Compound & Space group & System & Functional & Result \\
\hline
GaSbO4 & I41md & - & r2SCAN & incompressibility 214 GPa \\
LaYCu2O2Se2 & P4mm & - & r2SCAN + spin-orbit coupling & intrinsic carrier concentration at 900 K 2.4e+15 cm^-3 \\
La2SiO5 & C2/c & +1.5% biaxial strain in the (001) plane & r2SCAN & largest Si–ligand distance in the first coordination shell 1.654 Å; lattice strain Δd/d0 of the (001) planes -1.155 % \\
Mn3FeGe2 & Amm2 & double counting: fixed, bands: pbesol, kelvin: 600 & PBEsol+DMFT at 600 K with a fixed double counting & minimum of the magnetic-ion character at the VBM and at the CBM (DMFT, 0 if gapless or if the gap is set by a wide band) 0.00 %; DMFT lasting moment m averaged over the Mn sites 3.00 μB \\